Computed values

At the r²SCAN+U level, W$_{2}$P$_{3}$O$_{12}$ (R$\bar{3}$, no. 148) shows an E above hull of 6 meV per atom and a crystal density of 4.59 g/cm³.